DFT results

Within r²SCAN+rVV10, 1L h-BN on an Ir(100) electrode is found to have a Wad (unrelaxed) of 0.486 J m⁻², an out-of-plane spacing between the 2D layer and the electrode of 3.311 Å, a work function Φ of the contact of 5.739 eV and a VL shift on addition of the two-dimensional layer of -0.952 eV.
Within r²SCAN+rVV10, monolayer SnSe2 on NiTe2 is found to have a Wad (unrelaxed) of 0.362 J m⁻², an out-of-plane spacing between the 2D layer and the electrode of 3.01 Å, a work function Φ of the contact of 4.63 eV and a VL shift on addition of the two-dimensional layer of 0.556 eV.
Within r²SCAN+rVV10, 1L phosphorene on a Sb(01-12) electrode is found to have a Wad (unrelaxed) of 0.412 J m⁻², an out-of-plane spacing between the 2D layer and the electrode of 3.34 Å, a work function Φ of the contact of 4.30 eV and a VL shift on addition of the two-dimensional layer of 0.209 eV.
Within r²SCAN+rVV10, 1L MoSe2 on a Cu3Au(111) electrode is found to have a Wad (unrelaxed) of 0.689 J m⁻², an out-of-plane spacing between the 2D layer and the electrode of 2.705 Å, a work function Φ of the contact of 5.194 eV and a VL shift on addition of the two-dimensional layer of -0.773 eV.
Within r²SCAN+rVV10, 1L SnS on a graphite electrode is found to have a Wad (unrelaxed) of 0.293 J m⁻², an out-of-plane spacing between the 2D layer and the electrode of 3.461 Å, a work function Φ of the contact of 4.528 eV and a VL shift on addition of the two-dimensional layer of 0.259 eV.
Within r²SCAN+rVV10, 1L MoSSe (Se side down) on an Ag(100) electrode is found to have a Wad (unrelaxed) of 0.728 J m⁻², an out-of-plane spacing between the 2D layer and the electrode of 2.71 Å and a work function Φ of the contact of 4.35 eV.
Within r²SCAN+rVV10, monolayer MoS2 on Pb(100) is found to have a Wad (unrelaxed) of 0.386 J m⁻², an out-of-plane spacing between the 2D layer and the electrode of 3.207 Å, a work function Φ of the contact of 3.970 eV and a VL shift on addition of the two-dimensional layer of 0.590 eV.
monolayer InSe on TaC(100) was studied in r²SCAN+rVV10, where its Wad (unrelaxed) equals 0.550 J m⁻², its out-of-plane spacing between the 2D layer and the electrode equals 3.07 Å, its work function Φ of the contact equals 3.60 eV and its VL shift on addition of the two-dimensional layer equals 0.541 eV.
1L ZrNCl on a Sb(0001) electrode was studied in r²SCAN+rVV10, where its Wad (unrelaxed) equals 0.198 J m⁻², its out-of-plane spacing between the 2D layer and the electrode equals 3.52 Å, its work function Φ of the contact equals 4.33 eV and its VL shift on addition of the two-dimensional layer equals 0.429 eV.
monolayer MoSSe (Se side down) on In(101) was studied in r²SCAN+rVV10, where its Wad (unrelaxed) equals 0.434 J m⁻², its out-of-plane spacing between the 2D layer and the electrode equals 3.23 Å, its work function Φ of the contact equals 3.88 eV and its VL shift on addition of the two-dimensional layer equals 1.04 eV.
1L MoS2 on a TiTe2 electrode was studied in r²SCAN+rVV10, where its Wad (unrelaxed) equals 0.276 J m⁻², its out-of-plane spacing between the 2D layer and the electrode equals 3.54 Å, its work function Φ of the contact equals 5.03 eV and its VL shift on addition of the two-dimensional layer equals 0.0178 eV.
Within r²SCAN+rVV10, monolayer MoS2 on Cd(0001) is found to have a Wad (unrelaxed) of 0.506 J m⁻², an out-of-plane spacing between the 2D layer and the electrode of 3.11 Å, a work function Φ of the contact of 3.85 eV and a VL shift on addition of the two-dimensional layer of 0.621 eV.